Calculated properties

PdIn31S32 in Cm
functional: r²SCAN
unit cell volume (128 atoms): 3090 Å³

InAl₂BN₄ in P3m1
functional: PBE
unit cell volume: 86.09 Å³
number of formula units Z: 1

AuSn₈Sb in C222
functional: PBE
unit cell volume (20 atoms): 566.4 Å³
volume per atom: 28.32 Å³

LuMn₃B₄O₁₂ in R32
functional: PBE+U
unit cell volume (hexagonal axes, 60 atoms): 618.6 Å³
volume per atom: 10.31 Å³

Ag₂CdGeSeSTe₂ in Cm
functional: MACE-MPA-0 (machine-learned potential)
unit cell volume: 468.1 Å³
number of formula units Z: 2

Sc2Ge2TeF13 in P-1
functional: r2SCAN+rVV10
unit cell volume (Z = 2): 482.0 Å³

Cu₂GaS₃ in Cc
functional: r²SCAN
unit cell volume (24 atoms): 436.6 Å³

cristobalite-type boron phosphate in I-4
functional: SCAN
unit cell volume (Z = 2): 125.4 Å³

KMgSb in P4/nmm
functional: PET-OMAD-S (machine-learned potential)
unit cell volume (6 atoms): 186.4 Å³

Rb₂SBr₃I₃ in R3m
functional: PBEsol
unit cell volume (hexagonal axes, Z = 3): 932.0 Å³

CaIrF₆ in R-3
functional: r²SCAN
unit cell volume (hexagonal axes, Z = 3): 358.8 Å³
volume per atom: 14.95 Å³

Ta₂Co₂AlSb in I-42d
functional: PBEsol
unit cell volume (Z = 4): 389.5 Å³
volume per atom: 16.23 Å³

Li₂RbPSeS₃ in Cm
functional: PET-OMat-S (machine-learned potential)
unit cell volume: 381.8 Å³
number of atoms in the cell: 16
volume per atom: 23.86 Å³

BaPtIrGa₂ in I-4m2
functional: optB88-vdW
unit cell volume (Z = 2): 211.0 Å³

WMoO6 in P4mm
functional: PW91
unit cell volume: 115.1 Å³
number of atoms in the cell: 8
volume per atom: 14.39 Å³

La₂BiAs in P4/mmm
functional: r²SCAN
unit cell volume: 133.6 Å³
number of formula units Z: 1
volume per atom: 33.39 Å³

Ti₂PSb in P6₃/mmc
functional: r²SCAN
unit cell volume: 144.3 Å³
number of formula units Z: 2
volume per atom: 18.03 Å³

Al3B5P8 in Pmm2
functional: rev-vdW-DF2
unit cell volume (Z = 1): 295.4 Å³

CoAuCu₄Sn₆ in P-3m1
functional: r²SCAN
unit cell volume (Z = 1): 226.7 Å³

InAlP2 in P3m1
functional: PBE
unit cell volume: 93.95 Å³
number of atoms in the cell: 4

MnFeSe₂ in P-3m1
functional: PET-OMat-S (machine-learned potential)
unit cell volume (Z = 1): 64.74 Å³
volume per atom: 16.19 Å³

Ba₄AsBiO in I4mm
functional: HSE06
unit cell volume (Z = 2): 498.1 Å³

hexagonal PtSn
functional: BEEF-vdW
unit cell volume: 85.40 Å³
number of formula units Z: 2
volume per atom: 21.35 Å³

Hf₂TaC₂N in P6₃/mmc
functional: r²SCAN
unit cell volume (Z = 2): 140.5 Å³